Task: estimate the DFT-r2SCAN result for RhAcSbO6 (space group P-31c).
Answer: root-mean-square Fermi velocity 0.61 ×10⁵ m/s